crystal  space group  method  result
monoclinic Li$_3$BiMg$_2$O$_6$  C2/m, monoclinic  r2SCAN meta-GGA  electron mass in a direction 9° away from the perpendicular to the b–c plane 0.59 m_0; m$_e$*[010] 0.60 m_0; effective mass of electrons at an angle of 9° to the crystallographic c axis 0.89 m_0
KTlPuBr6  P-31c  r²SCAN+rVV10  effective mass of conduction electrons within the a–b plane 35 m_0; electron effective mass along [001] 28 m_0
orthorhombic HoWB$_4$  Pbam, orthorhombic  r2SCAN meta-GGA  electron effective mass along [001] 0.38 m_0; m$_e$*[100] 0.49 m_0; m$_e$*[010] 0.77 m_0
monoclinic Rb$_2$HgCdBr$_6$  C2/m, monoclinic  r²SCAN+rVV10  electron mass in a direction 11° away from the perpendicular to the b–c plane 0.36 m_0; m$_e$*[010] 0.37 m_0; effective mass of electrons at an angle of 11° to the crystallographic c axis 0.39 m_0
tetragonal MgHgSi$_2$As$_4$  I-4, tetragonal  r2SCAN meta-GGA  effective mass of conduction electrons within the a–b plane 0.099 m_0; electron effective mass along [001] 0.19 m_0
C14H8Cl2N2O4  P-1  r²SCAN+rVV10  m$_e$*[100] 12 m_0
monoclinic Li$_3$Pr$_2$(BO$_3$)$_3$  P2$_1$/c, monoclinic  r2SCAN meta-GGA  effective mass m$_n$* for electrons 18° away from [101] 2.9 m_0; effective mass m$_n$* for electrons 11° away from [10−1] 3.5 m_0; m$_e$*[010] 6.0 m_0
C10H11CoNO8  P2_1, monoclinic  r²SCAN+rVV10  m$_e$*[100] 13 m_0
orthorhombic NaMnScTe$_3$  Cmcm, orthorhombic  r²SCAN+rVV10  m$_e$*[100] 0.83 m_0; electron effective mass along [001] 1.6 m_0; m$_e$*[010] 3.5 m_0
monoclinic La(SH)S  P2$_1$/m, monoclinic  r2SCAN meta-GGA  [10−1]-direction electron mass 1.5 m_0; effective mass m$_n$* for electrons 19° away from [101] 2.0 m_0; m$_e$*[010] 6.1 m_0
monoclinic Cu$_2$ZnGeTe$_2$S$_2$  C2, monoclinic  r2SCAN meta-GGA  m$_e$* at 11° from a 0.17 m_0; m$_e$*[010] 0.18 m_0; effective mass of electrons at an angle of 11° to the normal of the ab plane 0.24 m_0
monoclinic BaSrVS$_4$  P2$_1$/m, monoclinic  r²SCAN+rVV10  m$_e$*[010] 1.9 m_0; m$_e$* at 15° from a 3.2 m_0; effective mass of electrons at an angle of 15° to the normal of the ab plane 5.2 m_0